DFT results

With DFT-r2SCAN, we obtain for Pd4Ag3Sb (No. 139) an absorption of a small sphere in water (400 to 700 nm) of 21 μm²/μm³ and an absorption of a small sphere in water (700 to 1350 nm) of 5.5 μm²/μm³.